* cubic MgAl2O4 (110)/rutile-type IrO2 (100) junction: r2SCAN+rVV10 (remark: this method missed its lab check) static relative permittivity of the film normal to the interface 7.91